Simulation summary

scheelite-type PbWO4 in I41/a, temperature: 900, bands: hse06, carriers: electrons, doping: 19
functional: phonons at Γ and the response to a field (r2SCAN)
static permittivity entered in the AMSET transport calculation: 23.9
effective PO phonon energy ħω_PO: 30 meV

orthorhombic Ru3La2 in Fdd2, #43
functional: r2SCAN meta-GGA
calculated band gap Eg: 0.0 eV

a-As12Se88 (at.%)
functional: r2SCAN with HSE06's shift
remark: a learned potential made the glass
n (λ = 1550 nm): 2.715

Sc2ZnO4 spinel, H_i center, growth conditions giving the lowest defect formation energy
functional: r2SCAN with HSE06 band edges
formation energy at the VBM for charge state +1: -1.63 eV
formation energy at the VBM for charge state -1: 6.42 eV

tetragonal strontium oxyorthosilicate in P4/ncc, #130, 300 K
functional: r2SCAN meta-GGA
median heat-carrier MFP: 6.9 nm
v_median of heat-carrying phonons: 2.4 km s⁻¹
median phonon scattering time for heat-carrying modes: 3.2 ps

monoclinic TiHf3N4Br4 in Pm, #6
functional: r2SCAN0+SOC
remark: doubtful: it includes the strain energy of another functional's geometry
excess enthalpy over a mechanical mixture of R-3m TiNBr and R-3m HfNBr: 13.96 meV per atom

L21 InAu2Yb
functional: r2SCAN meta-GGA
intensity reflection coefficient at 450 nm: 74 %
intensity reflection coefficient at 550 nm: 84 %
intensity reflection coefficient at 633 nm: 84 %
intensity reflection coefficient at 650 nm: 84 %

TlCuThSe3 in Cmcm, interstitial Se
functional: r2SCAN+rVV10 with HSE06 band edges
remark: further charges may be stable
E_ZPL (hole capture, initial charge -2): 1.58 eV
relaxation energy E_rel (hole capture, initial charge -2): 0.70 eV
Eem (radiative h⁺ capture, initial charge -2): 0.89 eV
full width at half maximum of the emission band at room temperature for hole capture at charge -2: 0.45 eV

monoclinic AuCu2RbS2 in C2/m, #12
functional: r2SCAN+rVV10
energy spacing of the two uppermost valence bands: 0.08 eV

Au(111) on top of AlF3(11−20)
functional: r2SCAN+rVV10
remark: this method failed a lab check: a work of adhesion's change between two substrates
work of separation: 0.250 J m-2
metal–substrate work of adhesion Wa (not exceeding 2σ_metal): 0.255 J m-2
contact angle θ: 142 deg

YBiV2O8 in I-4m2
functional: r2SCAN+D3(BJ)-ATM
remark: without LO-TO splitting
highest phonon wavenumber at q = 0 (without LO–TO splitting): 898 1/cm

tetragonal Cu8Sb in I4/mmm, #139
functional: r2SCAN meta-GGA
volume-normalized absorption cross section of a small nanosphere in water (400–700 nm): 22 μm²/μm³
volume-normalized absorption cross section of a small nanosphere in water (700–1350 nm): 2.4 μm²/μm³